[HSE06] Ca2 F1 P1 (space group Pmmn): unit cell volume = 170.8 Å³, number of atoms in the cell = 8, volume per atom = 21.35 Å³
[r²SCAN] As4 S2 Sc5 (space group C2/m): unit cell volume = 467.7 Å³, number of formula units Z = 2
[Stillinger-Weber (force field)] Cd5HgTe6 (space group P31m): unit cell volume = 407.2 Å³, number of atoms in the cell = 12
[MACE-MPA-0 (machine-learned potential)] InGa2Al2As4P (space group Cm): unit cell volume = 480.3 Å³, number of formula units Z = 2, volume per atom = 24.01 Å³